DFT results

Calculations on orthorhombic Al$_{3}$Fe$_{3}$Mn$_{2}$ (space group #71) with r²SCAN yield a net magnetic moment of 0.00 μB per formula unit.

Calculations on orthorhombic Ba$_{4}$S$_{3}$Cl$_{2}$ (space group #63) with r²SCAN yield a net magnetic moment of 0.00 μB per formula unit.

With r2SCAN+rVV10, we obtain for tetragonal Ta$_{3}$Si$_{2}$ (space group #127) a total magnetic moment of 0.00 μB/formula unit.

Calculations on orthorhombic CaC$_{2}$As$_{2}$ (space group #47) with r²SCAN yield a total magnetic moment of 0.00 μB/formula unit.

With r2SCANh, we obtain for tetragonal Be$_{8}$TiGe$_{7}$P$_{16}$ (space group #81) a magnetic moment of 0.00 μB/formula unit.

Calculations on rhombohedral Sn$_{2}$P$_{2}$Se$_{6}$ (space group #148) with HSE06+D3 yield a magnetic moment of 0.00 μB/formula unit.

With r²SCAN, we obtain for triclinic In$_{3}$Bi$_{2}$O$_{5}$F$_{5}$ (space group #2) a total spin moment of 0.00 μB/formula unit.

With AM05+U+SOC, we obtain for MgMnCu4Si2S8 (space group Pm) (remark: another spin order may be lower) a net moment of 5.00 μB/formula unit.

With PBEsol, we obtain for monoclinic Cu$_{8}$PtFe$_{2}$ (space group #12) (remark: another spin order may be lower) a net moment per formula unit of 5.32 μB.

With r2SCAN+rVV10, we obtain for orthorhombic GeS$_{2}$ (space group #62) a magnetic moment per formula unit of 0.00 μB.

Calculations on orthorhombic SnLaKSe$_{3}$ (space group #62) with HSE06 yield a magnetic moment of 0.00 μB per formula unit.

Calculations on trigonal NiRbAsF$_{6}$ (space group #143) with PBEsol yield a total spin moment of 2.00 μB per formula unit.

Calculations on rhombohedral Ir$_{2}$NiV (space group #166) with r²SCAN yield a net magnetic moment of 0.22 μB per formula unit.

With WC, we obtain for Pd5Ni3 (space group Cmm2) (remark: another spin order may be lower) a magnetic moment of 4.07 μB per formula unit.

Calculations on monoclinic HfTl$_{2}$Te$_{3}$ (space group #11) with r²SCAN yield a magnetic moment per formula unit of 0.00 μB.

With r²SCAN, we obtain for cubic InMoZr$_{2}$ (space group #225) a total magnetic moment of 0.00 μB per formula unit.

With PBE, we obtain for rhombohedral Tm$_{3}$HoO$_{6}$ (space group #148) (remark: 4f moments left out) a net magnetic moment of 0.00 μB per formula unit.

Calculations on TbMg3 (space group Fm-3m) with r²SCAN (remark: 4f moments left out) yield a magnetic moment of 0.00 μB/formula unit.

With r²SCAN, we obtain for CaUH5 (space group P4/mmm) (remark: the magnetic order is undecided) a net moment per formula unit of 2.92 μB.

Calculations on U2Ni3Al (space group P63/mmc) with PBEsol (remark: another spin order may be lower) yield a magnetic moment of 2.02 μB/formula unit.

Calculations on rhombohedral K$_{2}$Si$_{3}$O$_{7}$ (space group #166) with r²SCAN yield a magnetic moment of 0.00 μB/formula unit.

With r2SCAN+D4, we obtain for CdCl2-type NiCl$_{2}$ (space group #166) (remark: in its own antiferromagnetic order) a net moment per formula unit of 0.00 μB.

Calculations on Ba2CuTeO6 (space group C2/m) with optB86b-vdW (remark: in its own antiferromagnetic order) yield a net moment of 0.00 μB/formula unit.

With HSE06, we obtain for Li3Sc4Ni4Zn3Sb7 (space group Imm2) a total spin moment of 0.00 μB per formula unit.